Calculated properties

[PBEsol] cubanite (CuFe2S3) (Pnma) (remark: it relaxed far from the starting structure): enthalpy of formation = -0.40 eV/atom